Calculated properties

Formula  Symmetry  Theory  Remark  Result
SrMgSn2Se4  P2/m  r2SCAN+rVV10  -  elastic constant C44 39.6 GPa; elastic constant C55 42.2 GPa; elastic constant C66 30.3 GPa; elastic constant C15 -14.9 GPa; elastic constant C25 14.8 GPa; elastic constant C35 1.2 GPa
Na4Cd2Si3O10  C2/c, no. 15  DFT-r2SCAN  -  elastic constant C44 40.8 GPa; elastic constant C55 27.8 GPa; elastic constant C66 29.7 GPa; elastic constant C15 -3.5 GPa; elastic constant C25 -6.7 GPa; elastic constant C35 -5.3 GPa
Cr3NiRh12  P4/mmm, no. 123  DFT-r2SCAN  -  elastic constant C11 374 GPa; elastic constant C12 174 GPa; elastic constant C13 174 GPa; elastic constant C33 374 GPa; elastic constant C44 182 GPa; elastic constant C66 183 GPa
ZrCuAuIn  F-43m, no. 216  DFT-r2SCAN  -  elastic constant C11 153 GPa; elastic constant C12 125 GPa; elastic constant C44 62.3 GPa
C12H11IN2S  Cc, no. 9  r2SCAN+rVV10  -  elastic constant C44 2.2 GPa; elastic constant C55 7.4 GPa; elastic constant C66 7.0 GPa; elastic constant C15 -1.7 GPa; elastic constant C25 -2.2 GPa; elastic constant C35 0.8 GPa
Sc4Rh2PtAu  R-3m, no. 166  DFT-r2SCAN  -  elastic constant C11 199 GPa; elastic constant C12 115 GPa; elastic constant C13 106 GPa; elastic constant C33 203 GPa; elastic constant C44 36.8 GPa; elastic constant C14 -10.5 GPa
HfCr6Ge6  Amm2, no. 38  DFT-r2SCAN  -  elastic constant C11 279 GPa; elastic constant C12 33.4 GPa; elastic constant C13 39.9 GPa; elastic constant C22 177 GPa; elastic constant C23 21.4 GPa; elastic constant C33 188 GPa
Sc6GeSe5  C2/m, no. 12  DFT-r2SCAN  -  elastic constant C44 65.4 GPa; elastic constant C55 65.2 GPa; elastic constant C66 51.3 GPa; elastic constant C15 -19.0 GPa; elastic constant C25 19.1 GPa; elastic constant C35 0.2 GPa
CdSnBi2  Fm-3m, no. 225  r2SCAN+rVV10  elastically unstable  elastic constant C11 45.9 GPa; elastic constant C12 59.6 GPa; elastic constant C44 12.0 GPa
ScHfZr4Ge4  P4/m, no. 83  DFT-r2SCAN  -  elastic constant C16 -2.0 GPa
Sc2Pt2Ga  Immm  DFT-r2SCAN  -  elastic constant C11 237 GPa; elastic constant C12 105 GPa; elastic constant C13 107 GPa; elastic constant C22 314 GPa; elastic constant C23 69.2 GPa; elastic constant C33 186 GPa
AgCu3F9  P21/m, no. 11  DFT-r2SCAN  -  elastic constant C11 114 GPa; elastic constant C12 45.2 GPa; elastic constant C13 62.1 GPa; elastic constant C22 143 GPa; elastic constant C23 31.4 GPa; elastic constant C33 116 GPa
SrLaCrSnO6  Pc, no. 7  r2SCAN+U  -  elastic constant C46 1.1 GPa
Cu2NiAsO6  C2/c, no. 15  r2SCAN+U  -  elastic constant C46 16.6 GPa
AgIn5  Cmmm, no. 65  DFT-r2SCAN  elastically unstable  elastic constant C11 55.6 GPa; elastic constant C12 44.0 GPa; elastic constant C13 45.1 GPa; elastic constant C22 54.3 GPa; elastic constant C23 45.3 GPa; elastic constant C33 54.4 GPa
SrGa2Se2S2  Cccm  r2SCAN+rVV10  -  elastic constant C44 16.6 GPa; elastic constant C55 24.9 GPa; elastic constant C66 25.3 GPa
Ho2Ni3B6  Cmmm  DFT-r2SCAN  -  elastic constant C44 155 GPa; elastic constant C55 172 GPa; elastic constant C66 148 GPa
Y4MgZn  P4/mmm  DFT-r2SCAN  -  elastic constant C11 81.7 GPa; elastic constant C12 24.4 GPa; elastic constant C13 37.7 GPa; elastic constant C33 57.7 GPa; elastic constant C44 44.8 GPa; elastic constant C66 29.0 GPa
MgMoO4·H2O  P-1, no. 2  DFT-r2SCAN  -  elastic constant C45 1.7 GPa; elastic constant C46 -1.5 GPa; elastic constant C56 0.1 GPa
CoPt3Ge4  Pm  DFT-r2SCAN  -  elastic constant C44 78.2 GPa; elastic constant C55 95.0 GPa; elastic constant C66 77.4 GPa; elastic constant C15 0.3 GPa; elastic constant C25 -7.6 GPa; elastic constant C35 -3.1 GPa
Hf6Sn2Si  P-62m, no. 189  DFT-r2SCAN  -  elastic constant C11 233 GPa; elastic constant C12 81.4 GPa; elastic constant C13 90.4 GPa; elastic constant C33 178 GPa; elastic constant C44 84.9 GPa
Ca2Ir2InGe3  Cm, no. 8  DFT-r2SCAN  -  elastic constant C44 73.7 GPa; elastic constant C55 41.2 GPa; elastic constant C66 34.2 GPa; elastic constant C15 2.3 GPa; elastic constant C25 2.5 GPa; elastic constant C35 -1.0 GPa
VPtB  Cmcm, no. 63  DFT-r2SCAN  -  elastic constant C11 308 GPa; elastic constant C12 255 GPa; elastic constant C13 206 GPa; elastic constant C22 316 GPa; elastic constant C23 225 GPa; elastic constant C33 344 GPa
InRuF6  C2/m, no. 12  r2SCAN+rVV10  -  elastic constant C46 5.7 GPa